Task: estimate the r2SCAN + spin-orbit coupling result for C$_{8}$H$_{14}$O$_{12}$Zn (#2).
Answer: r2SCAN gap with the coupling 3.07 eV

Task: estimate the r2SCAN + spin-orbit coupling result for Cs$_{2}$SCl$_{4}$ (#139).
Answer: r2SCAN gap with the coupling 2.58 eV